Computed values

DFT-PBEsol predicts that CsHKSb in P3m1 has a unit cell volume (4 atoms) of 141.8 Å³. MACE-MPA-0 (machine-learned potential) predicts that lithium vanadium disulfide in P-3m1 (remark: not the ground state) has a conventional cell volume of 61.77 Å³, a number of formula units Z of 1 and a volume per atom of 15.44 Å³. PET-MAD-S 1.6+D3(BJ) (machine-learned potential) gives antifluorite potassium selenide a unit-cell volume of 437.9 Å³ and a number of atoms in the cell of 12. DFT (r2SCAN) predicts that SrMg11Pt in C2/m has a unit cell volume of 599.6 Å³ and a number of formula units Z of 2.